Calculated properties

r²SCAN+DMFT at 600 K with a fixed double counting gives MnFeAl (space group P6₃/mmc, #194) (double counting: fixed, bands: r2scan, kelvin: 600) a magnetic ions' share of the states at the poorer edge of the gap by DMFT, taken as 0 if there is no gap or a wide band sets it of 0.00 %.
r²SCAN+DMFT at 600 K with a fixed double counting predicts that Fe₅Al₃B₂ (space group P4/mbm, #127) has a magnetic ions' share of the states at the poorer edge of the gap by DMFT, taken as 0 if there is no gap or a wide band sets it of 0.00 %.
PBEsol+DMFT at 600 K with a fixed double counting gives Co₂N (dicobalt nitride) (space group Cmmm, #65) (double counting: fixed, bands: pbesol, kelvin: 600) a magnetic ions' share of the states at the poorer edge of the gap by DMFT, taken as 0 if there is no gap or a wide band sets it of 0.00 %.
r²SCAN+DMFT at 600 K with a fixed double counting predicts that BaNiN (space group Pnma, #62) (double counting: fixed, bands: r2scan, kelvin: 600) has a magnetic ions' share of the states at the poorer edge of the gap by DMFT, taken as 0 if there is no gap or a wide band sets it of 0.00 %.
r²SCAN+DMFT at 600 K with a fixed double counting predicts that CoBi₃ (space group P-3, #147) (double counting: fixed, bands: r2scan, kelvin: 600) has a magnetic ions' share of the states at the poorer edge of the gap by DMFT, taken as 0 if there is no gap or a wide band sets it of 0.00 %.
PBEsol+DMFT at 600 K with a fixed double counting predicts that Ti₃GaC (space group Cmcm, #63) has a magnetic ions' share of the states at the poorer edge of the gap by DMFT, taken as 0 if there is no gap or a wide band sets it of 0.00 %.
PBEsol+DMFT at 600 K with a fixed double counting predicts that Co₃Ru (space group P-6m2, #187) has a magnetic ions' share of the states at the poorer edge of the gap by DMFT, taken as 0 if there is no gap or a wide band sets it of 0.00 %.
r²SCAN+DMFT at 600 K with a fixed double counting gives FeSiB (space group Cmcm, #63) (double counting: fixed, bands: r2scan, kelvin: 600) a magnetic ions' share of the states at the poorer edge of the gap by DMFT, taken as 0 if there is no gap or a wide band sets it of 0.00 %.
r²SCAN+DMFT at 600 K with a fixed double counting predicts that Fe₅BeB₂ (space group I4/mcm, #140) (double counting: fixed, bands: r2scan, kelvin: 600) has a magnetic ions' share of the states at the poorer edge of the gap by DMFT, taken as 0 if there is no gap or a wide band sets it of 0.00 %.